According to r2SCAN+U, Li$_2$ZnUO$_4$ [Cm] has a volume of the conventional unit cell (16 atoms) of 180.5 Å³.